Formula  Space group  Case  Method  Near-Fermi-level density of states (DOS, window half-width ≈ 0.2 eV) [states/eV per atom]
orthorhombic MgZr₃Pt₂PdAl₂ (010) surface  Amm2  film 12.4 angstroms in thickness  r²SCAN  0.680